DFT results

compound; system; theory; remark; ΔV_dopant (electron energy, SiO2 − Si) [eV]
SiO2/Si(001) interface with In substituted for Si, modeled with a dimer; 1.69×10¹⁴ atoms/cm²; r2SCAN meta-GGA; "a nearly equal site gives another shift; includes band bending; an idealized interface; this method failed its lab check"; 0.26